{"formula": "CaIn2Sn", "sg": "P4/mmm", "xc": "PBEsol", "ΔHf [eV per atom]": -0.40}